Calculated properties

crystal	space group	method	remark	result
Y-Hf compound Y7Hf	Fm-3m, No. 225	r2SCAN	-	magnetic moment 0.00 μB per formula unit
cubic perovskite FeSrO3	-	LDA+SOC	-	magnetic moment 3.44 μB/formula unit
SrRu2O6	P-31m	r2SCAN	-	total magnetic moment 0.00 μB per formula unit
Zn4GeTe5	Imm2, No. 44	r2SCAN+rVV10	-	total magnetization per formula unit 0.00 μ_B
Ni2RuW3O12	Cmm2	r2SCAN	-	total spin moment per formula unit 0.00 μB
rubidium manganese chloride (RbMnCl4)	Cm, No. 8	r2SCAN+U	-	magnetic moment per formula unit 4.00 μB
Ni-Cu compound Ni3Cu	Cmmm, No. 65	LDA	-	total magnetic moment 1.23 μB/formula unit
strontium calcium fluoride (SrCa2F6)	P-3m1, No. 164	r2SCAN	-	net moment per formula unit 0.00 μB
Nb8Ga7BO32	Cm, No. 8	r2SCANh	-	magnetic moment 0.00 μB/formula unit
magnesium cobalt rhodium boride (Mg2CoRh5B2)	P4/mbm, No. 127	r2SCAN	-	total magnetization per formula unit 3.2 μ_B
lanthanum molybdenum nitride (LaMoN3)	Pna21, No. 33	r2SCAN	-	magnetic moment 0.00 μB/formula unit
n = 3 Ruddlesden–Popper Ti3Sr4O10	-	HSE06	-	total magnetic moment 0.00 μB/formula unit
Na2CaMn2V2SiO12	I41/acd	r2SCAN	-	total spin moment 0.00 μB/formula unit
Fe2GeO5	Cmcm, No. 63	HSE12	other calculations of this phase find no net moment	magnetic moment 10.0 μB/formula unit
calcium tin oxide (Ca2SnO4)	Pbam, No. 55	PBE0	-	magnetic moment 0.00 μB per formula unit
Al2Mo3O12	R-3c	r2SCAN	-	total spin moment 0.00 μB per formula unit